1. MgPtGa (P63/mmc, No. 194): r2SCAN meta-GGA electric field gradient (EFG) Vzz at magnesium nuclei -0.05 ×10²¹ V/m², EFG asymmetry parameter η at the Mg site 0.00, electric field gradient (EFG) Vzz at gallium nuclei 11.4 ×10²¹ V/m², EFG asymmetry parameter η at the Ga site 0.00